Calculated properties

Task: estimate the DFT-r2SCAN result for Nb<sub>4</sub>W<sub>2</sub>Mo<sub>3</sub> in P-3m1, trigonal.
Answer: D(E) averaged from about 0.2 eV below to about 0.2 eV above E<sub>F</sub> 0.509 states/eV per atom

Task: estimate the DFT-r2SCAN result for LuCo<sub>2</sub>BGe in I4mm, tetragonal.
Answer: D(E) averaged from about 0.2 eV below to about 0.2 eV above E<sub>F</sub> 0.392 states/eV per atom, Drude plasma energy ħω_p averaged over directions 4.814 eV, intraband plasma energy for polarisation parallel to the basal plane 3.962 eV, ω<sub>p</sub> ∥ c 6.176 eV, ρ × λ (directional average) 11.72 10⁻¹⁶ Ω m² and basal-plane ρλ 17.10 10⁻¹⁶ Ω m²

Q: What does DFT-PBEsol give for MoN in P6<sub>3</sub>/mmc, hexagonal (+1% uniaxial strain along [0001])?
A: The D(E) averaged from about 0.2 eV below to about 0.2 eV above E<sub>F</sub> is 0.377 states/eV per atom, the E(ε) − E(0) is 2.093 meV per atom and the tension-positive uniaxial stress is 6.886 GPa.

Q: What does DFT-r2SCAN give for the (101) facet of tetragonal VIr (4.4 Å film) (remark: doubtful)?
A: The D(E) averaged from about 0.2 eV below to about 0.2 eV above E<sub>F</sub> is 1.143 states/eV per atom.

Task: estimate the r2SCAN+SOC result for the (110) facet of NbAuAl in I4mm, tetragonal (8.4 Å film).
Answer: D(E) averaged from about 0.2 eV below to about 0.2 eV above E<sub>F</sub> 0.528 states/eV per atom

Q: What does DFT-r2SCAN give for Fe<sub>5</sub>MnSi<sub>2</sub> in P-4m2, tetragonal (remark: doubtful: it relaxed to a cell whose proportions differ from the given one's by over 8%)?
A: The D(E) averaged from about 0.2 eV below to about 0.2 eV above E<sub>F</sub> is 0.626 states/eV per atom, the near-E<sub>F</sub> spin polarization is -30.27 % and the largest local magnetic moment (spin contribution) is 3.004 μB.

Q: What does DFT-r2SCAN give for CoCuAl<sub>6</sub> in P-6m2, hexagonal (remark: doubtful)?
A: The D(E) averaged from about 0.2 eV below to about 0.2 eV above E<sub>F</sub> is 0.340 states/eV per atom.

Task: estimate the DFT (LDA) result for MgSc<sub>2</sub>Rh in P4/mmm, tetragonal.
Answer: D(E) averaged from about 0.2 eV below to about 0.2 eV above E<sub>F</sub> 0.822 states/eV per atom